I4/mmm Sr3Ti2O7(001) on R-3 SbI3(01-12) / r²SCAN+rVV10 with HSE06 band edges / valence band step from the substrate to the film: 0.93 eV / conduction band step from the substrate to the film: 2.19 eV
AlInAs2(100) [zincblende (110)]/ZnTe(110) interface / r²SCAN+rVV10 (remark: not checked against measurements) / valence band step from the substrate to the film: -0.17 eV / conduction band step from the substrate to the film: -0.62 eV
P-3m1 PtS2(0001) on I4/mcm KN3(100) / r²SCAN+rVV10 with HSE06 band edges / valence band step from the substrate to the film: 0.571 eV / conduction band step from the substrate to the film: -3.75 eV
TaON(100)/BiGaO3(100) interface, fit 2 / r²SCAN+rVV10 with HSE06 band edges / valence band step from the substrate to the film: 0.317 eV / conduction band step from the substrate to the film: 0.454 eV